Computed values

Formula  Symmetry  System  Functional  Remark  Result
LiInSeTe  R3m  -  SCAN0  -  computed smallest direct gap 2.807 eV
Hf4MnRu3  Pmmm  -  r²SCAN  -  site moments (Mn) 0.17 μB
MoW  No. 11  -  RPA@r2SCAN  -  formation energy -0.01 eV per atom
Al$_{17}$O$_{21}$N$_3$  No. 1  N interstitial  r2SCAN with HSE06 band edges  further charges may be stable  zero phonon line (hole capture at charge -1) 3.38 eV; relaxation energy (hole capture at charge -1) 1.60 eV; mean phonon energy (hole capture at charge -1) 79 meV; lower bound on the Huang Rhys factor (hole capture at charge -1) 20.3; classical barrier to nonradiative capture (hole capture at charge -1) 0.49 eV; emission peak if radiative (hole capture at charge -1) 1.78 eV